DFT results

With r2SCAN meta-GGA, we obtain for Ca2IrPd3Ga4 (space group #115) an E_hull of 26 meV per atom, a crystal binding energy relative to isolated atoms of 4.24 eV atom⁻¹, a DOS at the Fermi level of 0.39 per eV per atom, a bare electronic specific heat coefficient γ of 9.1 mJ/(mol K²), a ρ_calc of 7.79 g/cm³ and a formation enthalpy with spin-orbit coupling of -0.736 eV atom⁻¹.